crystal  symmetry  case  functional  remark  result
Sn3SSe5  R3, #146  +2.4% shear, axes [1-100] and [11-20]  MACE-MPA-0+D3(BJ) (machine-learned potential)  without LO-TO splitting  maximum zone-center phonon frequency (no LO-TO splitting) 271 cm-1
Zn2Ca5Sb  I4/mcm, #140  -  r²SCAN  -  density of electronic states at ε_F 0.66 per eV per atom
PtHf2S5Se  P3m1, #156  uniaxial [1-100] strain of -1%  PET-MAD-S 1.6+D3(BJ) (machine-learned potential)  -  ΔE vs. the undeformed cell 0.907 meV per atom; uniaxial stress (tension positive) -1.370 GPa
H as an interstitial at the interface of NiGe(101) on Ge(111)  -  1.79×10¹⁴ per cm²  HSE06  an idealized interface; the same calculation in r2SCAN failed its lab check  energy difference, interstitial in the Ge interior minus principal interface site 1.70 eV; interstitial site energy at the interface, referenced to the main interface site 0.00 eV; energy change on moving from the main interface site to an interstitial site in the interior of NiGe 0.69 eV
Pd6Au5Al  Cmmm  -  r²SCAN  -  electric field gradient V_zz at Al -0.62 ×10²¹ V/m²; EFG asymmetry parameter η at the Al site 0.05; abs(C_Q) for Al 2.21 MHz; frequency of the uppermost Al NQR line 0.662 MHz
Pt3MnO8  R-3m, #166  -  r2SCAN+rVV10  -  specific isochoric heat capacity c_v at T = 298 K 0.271 J g⁻¹ K⁻¹
TiPdTeO6  P-31c, #163  at 300 kelvin  r²SCAN  -  κ_lat 8.9 W/(m K); isotope-pure lattice thermal conductivity (LTC) 9.0 W/(m K); κ_ph with boundary scattering for 100 nm grains 5.5 W/(m K); phonon thermal diffusivity D_ph 3.4 mm²/s; volumetric heat capacity at constant volume 2.61 MJ/(m³ K); heat-capacity-weighted anharmonic linewidth-to-frequency ratio in percent 1.6
KBrO3 (11-20) (R3m)/TiO2 (100) (P42/mnm) interface  -  -  r2SCAN+rVV10  -  ideal work of separation 0.576 J/m²; minimum atom–atom distance between film and substrate 2.16 angstrom; interface dipole potential -2.04 eV
Pd2Se3  Pmmn  -  r2SCAN+rVV10  -  layer exfoliation energy 19.4 meV/Å^2; E_exf (no vdW term) 3.74 meV/Å^2
CsCu3Sc2S5  Cmcm  -  r²SCAN  -  effective electron mass in the a direction 0.58 m₀; electron effective mass along the b axis 4.0 m₀; conduction-band effective mass along c 27 m₀
C3H4N3ORbS3  P-1, #2  -  r2SCAN+rVV10 shifted to the HSE06 gap  -  direct absorption onset at α = 1 μm⁻¹ 3.38 eV; calculated onset energy in excess of the band gap E_g 0.27 eV; direct absorption onset at α = 10 μm⁻¹ 3.50 eV; α at 589 nm (direct transitions only) 0.00 per μm; limiting efficiency of a 0.5-micrometre-thick solar cell based on the direct absorption spectrum 2.0 %
AlMo5  Cmmm, #65  -  SCAN  -  DOS within ~0.2 eV of E_F 0.921 states/eV per atom